Simulation summary

Compound	Space group	Theory	Result
AgTe₂S	Cm	r2SCAN+rVV10	ħω_p (intraband, unscreened) 3.13 eV; minimum principal-axis bare plasma energy ħω_p,min 1.36 eV; lowest plasmon energy 4.23 eV; above-plasmon transparency window width 0.00 eV; solar energy absorption of an opaque layer 43 %
Y5Ir4Sn	P4/mmm	r2SCAN meta-GGA	ħω_p (intraband, unscreened) 4.02 eV; minimum principal-axis bare plasma energy ħω_p,min 3.56 eV; lowest plasmon energy 11.48 eV; plasmonic quality factor −ε1/ε2 at 633 nm 0.53; solar energy absorption of an opaque layer 39 %; luminous transmittance of a 10 nm thick film 37 %
SnCu₄Sr₂As₃	P4̄m2	r2SCAN meta-GGA	ħω_p (intraband, unscreened) 3.51 eV; minimum principal-axis bare plasma energy ħω_p,min 1.63 eV; lowest plasmon energy 14.08 eV; solar energy absorption of an opaque layer 49 %; luminous transmittance of a 10 nm thick film 48 %; width of the hyperbolic frequency range 0.23 eV
InAu₆Cu₂	C2/m	r2SCAN meta-GGA	ħω_p (intraband, unscreened) 7.45 eV; minimum principal-axis bare plasma energy ħω_p,min 6.88 eV; plasmonic quality factor −ε1/ε2 at 633 nm 2.1; solar energy absorption of an opaque layer 22 %; luminous transmittance of a 10 nm thick film 44 %; width of the hyperbolic frequency range 0.00 eV